Calculated properties

- Li₃Pt₂In₃ [R3m, rhombohedral]: DFT-r2SCAN interband ε2 at 0.5 eV 71, interband ε2 at 0.75 eV 53, interband ε2 at 1 eV 27, interband ε2 at 1.25 eV 12, interband ε2 at 1.5 eV 7.2, interband ε2 at 2 eV 3.4
- Sr₂PdSn₆ [Amm2, orthorhombic]: DFT-r2SCAN interband ε2 at 3 eV 12, interband ε2 at 5 eV 7.1
- SrPdPtGa₂ [P4/nmm, tetragonal]: DFT-r2SCAN interband ε2 at 0.5 eV 86, interband ε2 at 0.75 eV 58, interband ε2 at 1 eV 38, interband ε2 at 1.25 eV 24, interband ε2 at 1.5 eV 18, interband ε2 at 2 eV 13
- TaNiSi [Pnma, orthorhombic]: DFT-r2SCAN interband ε2 at 3 eV 15, interband ε2 at 5 eV 11
- PbSn₂As₂ [R3̄m, rhombohedral]: r2SCAN+rVV10 interband ε2 at 3 eV 15, interband ε2 at 5 eV 3.7
- Ca4Ag3Sn [R-3m]: DFT-r2SCAN interband ε2 at 3 eV 8.8, interband ε2 at 5 eV 4.6
- Sc3Ru [Pnma]: DFT-r2SCAN interband ε2 at 3 eV 17, interband ε2 at 5 eV 6.1
- TiPdGe [Pnma, orthorhombic]: DFT-r2SCAN interband ε2 at 3 eV 12, interband ε2 at 5 eV 8.8
- MoPdAu [I4mm, tetragonal]: DFT-r2SCAN interband ε2 at 0.5 eV 96, interband ε2 at 0.75 eV 75, interband ε2 at 1 eV 48, interband ε2 at 1.25 eV 44, interband ε2 at 1.5 eV 24, interband ε2 at 2 eV 17
- Sc₃Ag₂In [P4/mmm, tetragonal]: DFT-r2SCAN interband ε2 at 3 eV 9.5, interband ε2 at 5 eV 8.1
- Mg4RhCu [P4/mmm]: DFT-r2SCAN interband ε2 at 3 eV 9.0, interband ε2 at 5 eV 3.3
- LaPt₃Ga₄ [P4/mmm, tetragonal]: DFT-r2SCAN interband ε2 at 0.5 eV 88, interband ε2 at 0.75 eV 56, interband ε2 at 1 eV 33, interband ε2 at 1.25 eV 27, interband ε2 at 1.5 eV 15, interband ε2 at 2 eV 8.2
- Hf₄C₂Te [R3̄m, rhombohedral]: DFT-r2SCAN interband ε2 at 0.5 eV 12, interband ε2 at 0.75 eV 17, interband ε2 at 1 eV 41, interband ε2 at 1.25 eV 34, interband ε2 at 1.5 eV 28, interband ε2 at 2 eV 10
- ZrNbGe [I4/mmm]: DFT-r2SCAN interband ε2 at 3 eV 15, interband ε2 at 5 eV 10
- YCu₃ [Pmmn, orthorhombic]: DFT-r2SCAN interband ε2 at 3 eV 8.1, interband ε2 at 5 eV 5.7
- SrCa₅Bi₆ [P2/m, monoclinic]: r2SCAN+rVV10 interband ε2 at 3 eV 7.6, interband ε2 at 5 eV 7.7